First-principles data

LaYO4 in Cm; r²SCAN; elastic constant (C11): 198 GPa; elastic constant (C12): 127 GPa; elastic constant (C13): 97.1 GPa; elastic constant (C22): 211 GPa; elastic constant (C23): 108 GPa; elastic constant (C33): 202 GPa
Bi4Au3Sm3 in I-43d, absolute temperature 600 K; r2SCAN+rVV10; lattice thermal conductivity: 0.73 W/(m K); isotopically pure lattice thermal conductivity: 0.76 W/(m K); lattice thermal conductivity in 100 nm grains: 0.58 W/(m K); lattice thermal diffusivity: 0.46 mm²/s; isochoric heat capacity: 1.58 MJ/(m³ K); heat capacity weighted anharmonic linewidth percent of frequency: 3.5
ZnFe8Nb3 in P3m1; r²SCAN; lowest plasma frequency of any direction: 1.38 eV; highest plasma frequency of any direction: 1.56 eV; plasma frequency along a: 1.56 eV; plasma frequency along b: 1.56 eV; plasma frequency along c: 1.38 eV; root-mean-square Fermi velocity: 1.28 10⁵ m/s
ScMn2Tl3Te6 in C2/m; r2SCAN+rVV10; electrons per atom (filled shells, Tl 6s): 1.8; band centre from the Fermi level (filled shells, Tl 6s): -5.09 eV; electrons per atom (filled shells, Tl 6p): 1.2; electrons per atom (filled shells, Mn 3d): 5.4; band centre from the Fermi level (filled shells, Mn 3d): -3.41 eV; electrons per atom (filled shells, Sc 3d): 1.7
Bi4Sb2S9 in C2/c, (11-2) slab, terminated by 3 S, with 3 S and Bi4Sb2 beneath, from the bulk band edges; HSE06; surface electron affinity: 3.66 eV
Co2Ge3SbO12 in Cmm2; r2SCAN+U; density: 6.28 g/cm³; energy above competing phases: 49 meV/atom
AuTcScLu in P4/nmm; GGA-PBEsol; energy of formation: -0.50 eV/atom
ordered PdSn0.5Ge0.5 in P2_1/c; r²SCAN; states at Fermi level with spin-orbit coupling: 0.30 per eV per atom